Simulation summary

At the PBEsol level, BeHg2ZnTe4 (R3m) shows a cell volume (hexagonal axes) of 710.6 Å³ and a number of atoms in the cell of 24. At the LDA level, Al4P2AsSb (P-4m2) shows a volume of the conventional unit cell of 180.2 Å³, a number of atoms in the cell of 8 and a volume per atom of 22.52 Å³. At the r²SCAN level, Ge1 Mn1 Zn1 (Pnma, No. 62) shows a unit cell volume (12 atoms) of 192.0 Å³. At the optB86b-vdW level, Cu2 F4 S2 Sr3 (I4/mmm, No. 139) shows a volume of the unit cell (22 atoms) of 363.7 Å³. According to r²SCAN, Lu1 N1 O2 Ti1 (Imma, No. 74) has a unit-cell volume (Z = 4) of 224.5 Å³. According to r²SCAN, TaRuP (F-43m) has a cell volume V of 196.9 Å³ and a number of atoms in the cell of 12. At the r2SCAN+rVV10 level, In1 Li1 O4 Zn2 (I-4, No. 82) shows a unit-cell volume of 194.4 Å³ and a number of formula units Z of 2. According to r²SCAN, Ac1 Hg1 Li12 (Fm-3c, No. 226) has a unit-cell volume (Z = 8) of 2505 Å³. According to rMS-RPBEl, Sn3GeO4 (R3) has a conventional cell volume (hexagonal axes) of 427.3 Å³ and a number of formula units Z of 3. According to PBEsol, ferroelectric LiTaO3 (R3c, No. 161) has a volume of the unit cell (hexagonal axes) of 315.1 Å³ and a number of atoms in the cell of 30. At the r2SCAN+U level, Cu2 Mn1 O24 P6 Ti3 (P1, No. 1) shows a cell volume V of 439.2 Å³, a number of atoms in the cell of 36 and a volume per atom of 12.20 Å³. At the r2SCAN+rVV10 level, Bi3 La5 (P63/mcm, No. 193) shows a cell volume (Z = 2) of 544.6 Å³. According to LDA, Ag1 S1 Se1 Y1 (P3m1, No. 156) has a conventional cell volume of 275.6 Å³ and a number of atoms in the cell of 12. According to PET-OMAD-S (machine-learned potential), FeB-type TiSi has a cell volume (Z = 4) of 116.0 Å³ and a volume per atom of 14.51 Å³. According to PBEsol, Ge2 Ru3 (P-6m2, No. 187) has a cell volume of 76.26 Å³ and a number of atoms in the cell of 5. At the r²SCAN level, Li1 Se2 Tl1 Zn1 (C2/m, No. 12) shows a unit cell volume of 482.8 Å³ and a number of formula units Z of 4. At the PBEsol level, C1 Ge8 Si1 (R3m, No. 160) shows a volume of the unit cell (hexagonal axes, Z = 3) of 609.6 Å³. At the r2SCAN-L level, CrCl3 (C2/m) shows a volume of the conventional unit cell (Z = 4) of 369.8 Å³. According to MACE-MPA-0+D3(BJ) (machine-learned potential), Al2 Ga1 La1 O6 (R3, No. 146) has a unit cell volume (hexagonal axes, Z = 3) of 314.7 Å³ and a volume per atom of 10.49 Å³. At the PBEsol level, SbPt7 (Fm-3m) shows a volume of the unit cell (Z = 4) of 500.1 Å³ and a volume per atom of 15.63 Å³. According to r2SCAN+rVV10, orthorhombic MoTe2 has a cell volume of 312.5 Å³ and a number of formula units Z of 4. At the r2SCAN+rVV10 level, AlSi2Te6 (C2/c) shows a unit-cell volume (36 atoms) of 1183 Å³ and a volume per atom of 32.85 Å³. At the PBEsol level, Ba1 Ni1 S2 (P4/nmm, No. 129) shows a cell volume (Z = 2) of 166.3 Å³. According to AM05, Hf1 Si1 W1 (Pnma, No. 62) has a unit cell volume (Z = 4) of 193.0 Å³.